First-principles data

With PBEsol, we obtain for niobium diarsenide (NbAs₂) (I4/mmm) a conventional cell volume (Z = 2) of 97.84 Å³.
With HSE06+D3, we obtain for chalcopyrite BeSiSb₂ a volume of the conventional unit cell of 371.8 Å³ and a number of atoms in the cell of 16.
With LDA, we obtain for Mo₃AsP₂ (P6̄m2) a cell volume (Z = 1) of 86.57 Å³.
Calculations on strontium stannate (SrSnO₃) (P4/mbm) with rigid-ion Morse (force field) yield a cell volume V of 133.9 Å³ and a number of formula units Z of 2.
With rev-vdW-DF2, we obtain for TlLuS2 (R-3m) a conventional cell volume (hexagonal axes) of 298.3 Å³ and a number of formula units Z of 3.
With r²SCAN+U+rVV10, we obtain for VO2F (Pmn21) a unit-cell volume (Z = 4) of 182.2 Å³.
Calculations on AlGaP2O8 (C2) with r2SCAN yield a unit cell volume of 342.3 Å³ and a number of atoms in the cell of 24.
Calculations on Pb₂TeSe (P4mm) with PET-MAD-S 1.6 (machine-learned potential) yield a unit cell volume of 129.1 Å³ and a number of formula units Z of 1.
With r²SCAN+rVV10, we obtain for Sb(TeO3)Cl (Pnma) a unit cell volume (Z = 4) of 434.9 Å³.
With r2SCAN, we obtain for CsAg3Te2 (C2/m) a volume of the conventional unit cell (24 atoms) of 731.3 Å³.
With r2SCAN, we obtain for ZnPtSbO₆ (P3̄1c) a volume of the unit cell (Z = 2) of 203.2 Å³ and a volume per atom of 11.29 Å³.
With MACE-MPA-0 (machine-learned potential), we obtain for In2Ga3As5 (R3m) a cell volume V (hexagonal axes) of 784.0 Å³ and a number of formula units Z of 3.
Calculations on TiFe₃ (P4/mmm) with r2SCAN yield a unit cell volume (Z = 1) of 49.72 Å³ and a volume per atom of 12.43 Å³.
With r²SCAN+U, we obtain for BaV₁₃O₁₈ (P1) a cell volume V (32 atoms) of 345.0 Å³ and a volume per atom of 10.78 Å³.
With r2SCAN, we obtain for Fe5Ni6Ge (Immm) a unit-cell volume of 271.2 Å³ and a number of atoms in the cell of 24.
With r2SCAN, we obtain for Gd₃InO₆ (R3̄) a cell volume V (hexagonal axes, Z = 6) of 903.6 Å³.